Pt6Si5 [P21/m]
functional: r2SCAN meta-GGA
ρλ product along the least favorable axis: 116 ×10⁻¹⁶ Ω m²